Simulation summary

formula	symmetry	functional	result
Rb₂MgTlSb₂	Ibam	r2SCAN+rVV10	width of hyperbolic range 0.42 eV; mean interband ε2 from 800 to 2500 nm 3.6
NaMoO₃F	P2₁/m	DFT-r2SCAN	quadrupole coupling size (Mo) 4.40 MHz; highest NQR line (Mo) 1.17 MHz; field gradient Vzz (F) 5.99 ×10²¹ V/m²; field gradient's asymmetry (F) 0.01